With r2SCAN+U+rVV10 shifted to the HSE06 gap, we obtain for FeUCl6 in C2/m a direct-transition absorption onset at α = 1 × 10⁴ cm⁻¹ of 3.14 eV, a theoretical offset of the absorption onset above the band gap of 0.01 eV, a direct-transition absorption onset at α = 10 × 10⁴ cm⁻¹ of 4.51 eV, an α_dir(589 nm) of 0.00 per μm and an ideal solar cell efficiency for a 0.5 μm thick absorber with direct absorption only of 1.2 %. Calculations on NaLi2SbCl8 in P-1 with r2SCAN+rVV10 yield an n-type DOS effective mass of 2.0 m₀, a N_C (300 K) of 7e+19 cm⁻³, a spacing of the two lowest CBs of 3.68 eV, a hole eff. mass of 8.7 m₀, a valence-band density-of-states effective mass of 11 m₀ and a N_V (300 K) of 8.6e+20 cm⁻³. Calculations on Mg7NiO8 in R-3m with r2SCAN+U yield a cell volume per atom of 9.3 Å³ per atom. Calculations on KSrScSi2O7 in P21/c with r2SCAN shifted to the HSE06 gap yield a direct-transition absorption onset at α = 1 × 10⁴ cm⁻¹ of 6.97 eV, a theoretical offset of the absorption onset above the band gap of 0.22 eV, a direct-transition absorption onset at α = 10 × 10⁴ cm⁻¹ of 7.11 eV, an α_dir(589 nm) of 0.00 per μm and an ideal solar cell efficiency for a 0.5 μm thick absorber with direct absorption only of 0.0 %. With PBE, we obtain for ThSi2 in P6/mmm a cell length a of 4.132 Å and a cell length c of 4.159 Å. Experiment gives it a = 4.136, c = 4.126 Å (AlB2 type, low-temperature form). With r2SCAN, we obtain for La3Ge2Si2 in C2/m a bulk elastic modulus of 71 GPa. Calculations on Ti13Se10S16 in P-3m1 with r2SCAN+rVV10 yield a formation energy ΔE_cp relative to the most competing phases of 38 meV/atom and a DOS at the Fermi level of 0.20 per eV per atom. Calculations on TiMnCo4Sn2 in P4/nmm with LDA yield a density of states within about 0.4 eV of the Fermi energy of 0.661 states/eV per atom, a spin polarization near the Fermi level of 0.05 % and a highest spin magnetic moment among all atomic sites of 3.151 Bohr magnetons. With r2SCAN+rVV10, we obtain for I-43d Bi4Ge3O12(110) on Pm-3m LaAlO3(110) a work of separation of 1.44 J/m^2, a closest atomic contact across the interface of 1.85 Å and an interface dipole of -0.70 eV. With HSE06, we obtain for LaC2AtO6 in C2/c a theoretical direct band gap of 3.91 eV, a theoretical SOC-corrected band gap of 3.40 eV and a theoretical direct band gap with SOC of 3.44 eV. Calculations on a (110)-oriented surface of MgCrO4 in C2/m (O-terminated, with O and Mg beneath) with r2SCAN yield a surface energy γ of 0.35 J/m^2. Calculations on non-crystalline silicon zirconium oxynitride (Zr/(Si+Zr) = 0.22, N/(N+O) = 0.55) with r2SCAN+rVV10 (remark: a learned potential made the glass; this method failed its lab check; its conductivities tend to be low) yield a thermal conductivity (Allen-Feldman, 600 K) of 1.15 W/m-K. Calculations on InAlPAs in Pmm2 with PBEsol+D3(BJ) (remark: doubtful: it includes the strain energy of another functional's geometry) yield an E_form of -0.28 eV per atom. Calculations on Ga2O6BrCl in R3m with PBEsol yield a θ_D from the mean sound velocity of 219.7 K. Calculations on Ag2Al2SnS6 in C2/m with r2SCAN yield an electric field gradient V_zz at Ag of -20.9 ×10²¹ V/m², an asymmetry parameter of the electric field gradient at Ag of 0.01, an electric field gradient V_zz at Al of 0.84 ×10²¹ V/m², an asymmetry parameter of the electric field gradient at Al of 0.20, a modulus of the aluminum nuclear quadrupole coupling e²Qq/h of 2.97 MHz and a highest NQR transition frequency for Al of 0.883 MHz. Calculations on Ni2Rh4GaAl in P4/mmm with r2SCAN + SOC yield a μ₀M_spin of 0.47 T. With HSE06, we obtain for Al3P3N8 in P4_332 a magnetic moment per atom of 0.00 μ_B/atom. Calculations on a (10-10) film of YAgSn (about 8 Å thick, with Zn for the outermost Ag) with r2SCAN yield an E_vac − E_F of 4.69 eV. With r2SCAN, we obtain for SrCa3Ru4O12 in Pm a bulk resistivity times mean free path along the axis where the product is largest of 27.9 ×10⁻¹⁶ Ω m² and a transport spin polarisation of -100 %. With r2SCAN, we obtain for K2AsHF6 in P1 a hole effective mass at 10° from the a axis of 2.9 m₀, a m_h* (10° from b) of 15 m₀ and a hole effective mass at 6° from the c* axis of 46 m₀. With MS0, we obtain for Si5GeSn4 in R3m ((10-10)-plane biaxial strain: +1%, cell clamped out of plane) a theoretical band gap E_g of 0.20 eV. Calculations on BaMg5Sn2 in Immm with r2SCAN yield a magnetic moment per atom of 0.00 μ_B/atom. With r2SCAN, we obtain for Sc2InN in R-3m a lightness in the CIE L*a*b* color space of 74, a colour parameter a* of 0.00, a b* of 4 and a chroma in the CIE L*a*b* colour space of 4. Calculations on Cu2TiF8 in C2/m with r2SCAN+U+rVV10 yield a modulus of the titanium nuclear quadrupole coupling e²Qq/h of 17.8 MHz and a highest NQR transition frequency for Ti of 3.79 MHz. Calculations on LaMgB in Cmcm with r2SCAN yield a density of electronic states at ε_F of 0.55 per eV per atom. With r2SCAN, we obtain for a (10-11)-oriented surface of ScSe in P6_3/mmc an E_vac − E_F of 2.71 eV. With SevenNet-l3i5+D3(BJ) (machine-learned potential), we obtain for Ca3GeO5 in P-43m ((001) biaxial strain, ε = -0.5%) an E_strain of 0.199 meV/atom and a mean in-plane stress (negative in compression) of -0.453 GPa. Calculations on SrWN3 in P1 with r2SCAN yield a powder SHG coefficient of 52.3 pm/V, a largest nonlinear optical coefficient d with fundamental and second harmonic polarised in the same direction of 114 pm/V and a Miller δ of 0.217 pm/V. With r2SCAN and HSE06, we obtain for AgPdF6 in P-1 a total (electronic + ionic) dielectric constant of 5.9. With r2SCAN+U, we obtain for Ni2InSbO6 in R3 (calculated at 300 K) a percentage ratio of third-order to harmonic forces under classical thermal sampling of 14, a 100 × τ_4ph⁻¹/τ_total⁻¹ for heat-carrying modes of 3 and a coherences' conductivity κ_C as a percentage of total lattice thermal conductivity of 2. With PET-OMat-S (machine-learned potential), we obtain for Mn5Fe in Cm ((100) biaxial strain, ε = -0.8%) a cell volume per atom of 10.5 Å³ per atom. With LDA, we obtain for Zr2S in P6_3/mmc a cell volume per atom of 19.2 Å³ per atom.